When amorphous LaSiON (25.2 at.% La, 13.6 at.% Si, 53.9 at.% O and 7.3 at.% N) is calculated with r²SCAN (remark: a learned potential made the glass), the formation energy is -3.208 eV/atom.
We ran r²SCAN on amorphous aluminum tantalum silicon oxide (Ta/(Al+Ta+Si) = 0.27, Si/(Al+Ta+Si) = 0.14) (remark: a learned potential made the glass) and found that its formation energy is -3.033 eV/atom.
When amorphous Ge19As11Se70 is calculated with r²SCAN+D3 (remark: a learned potential made the glass), the formation energy is -0.114 eV/atom.
When amorphous silicon aluminum oxide (Al/(Si+Al) = 0.09) is calculated with r²SCAN (remark: a learned potential made the glass), the formation energy is -2.932 eV/atom.
When amorphous silicon yttrium tantalum oxide (Y/(Si+Y+Ta) = 0.36, Ta/(Si+Y+Ta) = 0.16) is calculated with r²SCAN (remark: a learned potential made the glass), the formation energy is -3.235 eV/atom.
We ran r²SCAN on amorphous aluminum strontium silicon magnesium oxide (Sr/(Al+Sr+Si+Mg) = 0.27, Si/(Al+Sr+Si+Mg) = 0.2, Mg/(Al+Sr+Si+Mg) = 0.19) (remark: a learned potential made the glass) and found that its formation energy is -3.108 eV/atom.
When amorphous yttrium silicon magnesium oxide (Si/(Y+Si+Mg) = 0.37, Mg/(Y+Si+Mg) = 0.18) is calculated with r²SCAN (remark: a learned potential made the glass), the formation energy is -3.349 eV/atom.
When amorphous silicon lanthanum aluminum oxide (La/(Si+La+Al) = 0.29, Al/(Si+La+Al) = 0.18) is calculated with r²SCAN (remark: a learned potential made the glass), the formation energy is -3.196 eV/atom.
We ran r²SCAN on amorphous Si66Ta24Sc10 oxide (remark: a learned potential made the glass) and found that its formation energy is -2.981 eV/atom.
When amorphous Ge–Si–Sb–Te (21 at.% Ge, 13 at.% Si, 24 at.% Sb and 42 at.% Te) is calculated with r²SCAN+D3 (remark: a learned potential made the glass), the formation energy is 0.065 eV/atom.
When amorphous silicon scandium oxide (Sc/(Si+Sc) = 0.25) is calculated with r²SCAN (remark: a learned potential made the glass), the formation energy is -3.065 eV/atom.
We ran r²SCAN on amorphous silicon tantalum oxide (Ta/(Si+Ta) = 0.29) (remark: a learned potential made the glass) and found that its formation energy is -2.922 eV/atom.